the a-HfO₂–Zn interface was studied in r²SCAN (remark: a learned potential made the glass; this method failed a lab check: effective work function on HfO₂), where its effective work function equals 3.869 eV.

ordered RbTe₀.₇₅Se₀.₂₅ [Pm, #6] ((001) in-plane biaxial strain of +1.5%) was studied in HSE06, where its mean electron mass equals 0.73 electron masses.